DFT results

DFT-r2SCAN predicts that Sr2YInAg2Se6 (Cm, monoclinic) has a volume per atom of 26 Å³/atom.
DFT-r2SCAN gives Ag2SO4 (Fd-3m) a volumetric mass density of 5.93 g/cm^3, an energy relative to competing phases of 43 meV/atom and a cohesive energy of 3.81 eV atom⁻¹. Experimentally, Ag2SO4 (Fddd) has a density of 5450 kg/m³ (302 K).
DFT-r2SCAN predicts that BaZnSi (P63/mmc, hexagonal) has a temperature coefficient of resistance (TCR) at 300 K of 0.37 % per K, a ρ(77 K) of 9.4 μΩ cm, an electrical resistivity ρ at 300 K of a 8 nm wire oriented along the most favourable of the three axes of 87 μΩ cm, a current-weighted average electron MFP ⟨ℓ⟩ at 300 K of 9.9 nm, a Drude momentum relaxation time at 300 K of 19 fs and an electronic part of the thermal conductivity at 300 K derived from the electrical resistivity via the W–F law of 12 W/(m K).
HSE06 + SOC predicts that p-type conduction in orthorhombic ZnSiN2 (Pna21, orthorhombic) has a thermoelectric power at 300 K and a carrier density of 1e+18 cm⁻³ of 674 uV/K, a thermoelectric power at 300 K and a carrier density of 1e+19 cm⁻³ of 476 uV/K, a thermoelectric power at 300 K and a carrier density of 1e+20 cm⁻³ of 283 uV/K and a thermoelectric power at 300 K and a carrier density of 1e+21 cm⁻³ of 120 uV/K.
r²SCAN+U+rVV10 predicts that K5VI8 (Cmmm, orthorhombic) has a VBM offset between the two spin channels of 0.03 eV and a width of the fully spin-polarized energy window above the CBM of 1.27 eV.
HSE06 + SOC predicts that a CdS/HgCdS (Hg fraction 0.25) heterostructure, strained to Hg0.25Cd0.75S (110) has a CBO (Hg0.25Cd0.75S − CdS) of -0.314 eV, a VBO (CdS − Hg0.25Cd0.75S) of -0.177 eV, a computed band gap of CdS of 2.099 eV and a computed band gap of Hg0.25Cd0.75S of 1.608 eV.
r²SCAN+rVV10 predicts that C16H22STi (P-1, triclinic) has a mean atoms-in-molecules (AIM) basin volume for Ti of 9.2 Å^3, a mean atoms-in-molecules (AIM) basin volume for C of 10.8 Å^3, a mean atoms-in-molecules (AIM) basin volume for H of 6.9 Å^3 and a mean atoms-in-molecules (AIM) basin volume for S of 28.5 Å^3.
vdW-DF3-opt1 gives MoCu (Pm-3m) a formation energy of 0.5 eV atom⁻¹.